PBEsol+DMFT predicts that Y3Ru2Ni (P4/mmm) has a long-time d-shell moment in the paramagnet (maximum over sites) of 0.057 μ_B, a largest instantaneous d-shell magnetic moment of 1.442 μ_B and a quasiparticle mass enhancement of 1.123.
PBEsol+DMFT predicts that Ir6CrMo (P4/mmm) has a long-time d-shell moment in the paramagnet (maximum over sites) of 1.957 μ_B and a largest instantaneous d-shell magnetic moment of 2.715 μ_B.
PBEsol+DMFT gives Zn2NiIr2OsTa2 (P-4m2) a long-time d-shell moment in the paramagnet (maximum over sites) of 0.102 μ_B, a largest instantaneous d-shell magnetic moment of 0.982 μ_B and a quasiparticle mass enhancement of 1.101.